{"compound": "Hf2CrB2 (hafnium chromium boride)", "space_group": "P4/mbm, no. 127", "method": "r²SCAN", "principal component of the electric field gradient at the hafnium site [×10²¹ V/m²]": -12.3, "η_Q(Hf)": 0.94, "absolute value of eQV_zz/h at the hafnium nucleus [MHz]": 1005, "highest Hf NQR frequency [MHz]": 195, "principal component of the electric field gradient at the chromium site [×10²¹ V/m²]": 4.69, "η_Q(Cr)": 0.00}
{"compound": "SrMgZnF6 (strontium magnesium zinc fluoride)", "space_group": "P312, no. 149", "system": "-1% biaxial strain in the (0001) plane", "method": "HSE", "volume [Å3/atom]": 14}